At the mBEEF level, Ir2MnGa (P4/mmm) shows a unit cell volume of 54.11 Å³, a number of formula units Z of 1 and a volume per atom of 13.53 Å³.
According to PET-OMAD-S (machine-learned potential), tetragonal Ta<sub>2</sub>MoPt (No. 123) has a unit cell volume (4 atoms) of 65.39 Å³.